Simulation summary

Compound  Symmetry  Method  Magnetic polarization J [T]  Electron spin polarisation at ε_F [%]
tetragonal BaCuAl  P4/nmm, No. 129  r²SCAN+rVV10  0.045  -5